Computed values

Cs2KRhCl6 (Fm-3m)
functional: r²SCAN+rVV10
cell volume V: 1168 Å³
number of atoms in the cell: 40

WCu4 (C2/m)
functional: PBEsol
volume of the conventional unit cell (Z = 2): 125.5 Å³

M-yttrium tantalate
functional: PBEsol
volume of the unit cell: 289.8 Å³
number of formula units Z: 4

Ba3Fe2O6 (Cm)
functional: r2SCAN
cell volume (Z = 2): 431.9 Å³

ZrNbRuC (P-6m2)
functional: PBEsol
conventional cell volume: 114.1 Å³
number of atoms in the cell: 8

LiLuSi2N4 (Pc)
functional: r2SCAN
unit-cell volume: 177.3 Å³
number of formula units Z: 2

SnGe4Se2Te3 (Cm)
functional: PBEsol
unit cell volume: 504.5 Å³
number of formula units Z: 2

ilmenite iron(II) titanate
functional: PBEsol
cell volume V (hexagonal axes): 305.2 Å³
number of atoms in the cell: 30